With Meep, on r2SCAN with the gap of VASP's r2SCAN, we obtain for BaPbTi2O6 (I4mm) (gap: own, wavelength: 248, period: 100, width: 30, height: 150) a wire-grid polarization extinction ratio (PER) at 248 nm of 44.4 dB and a wire grid polariser transmission at 248 nm of 42 %.